{"compound": "Pt2BaSb2", "space_group": "P4/nmm", "method": "r²SCAN", "plasma frequency ω_p [eV]": 4.20, "Fermi-surface rms average of v_F [×10⁵ m/s]": 5.50, "interconnect figure of merit ρλ [×10⁻¹⁶ Ω m²]": 16.9, "lowest plasma frequency ω_p [eV]": 2.31, "max. plasma freq. [eV]": 4.88, "ρλ product along the best axis [×10⁻¹⁶ Ω m²]": 12.6}